Calculated properties

| Formula | Symmetry | Case | Functional | Result |
|---|---|---|---|---|
| Co2PtY5 | Fmmm, No. 69 | neutral platinum monovacancy (V(Pt)), calculated in a cell of 32 atoms | DFT-HSE06 | mean density of states in a window of roughly ±0.4 eV centred on EF 0.692 states/eV per atom |
| Ni2PtSi4 | C2/m, No. 12 | - | DFT-r2SCAN | mean E_vac for a set of vacancies 1.50 eV |
| Ba4O12Ta2W | R3m, No. 160 | electrons as charge carriers | r2SCAN+SOC | Seebeck coefficient at 900 K and a carrier concentration of 1e+18 cm⁻³ -722 μV/K; Seebeck coefficient at 900 K and a carrier concentration of 1e+19 cm⁻³ -524 μV/K; Seebeck coefficient at 900 K and a carrier concentration of 1e+20 cm⁻³ -329 μV/K; Seebeck coefficient at 900 K and a carrier concentration of 1e+21 cm⁻³ -159 μV/K |
| Cs3NaNp2Te6 | C2/m, No. 12 | - | r2SCAN+rVV10 | total magnetic moment per atom 0.00 μB per atom |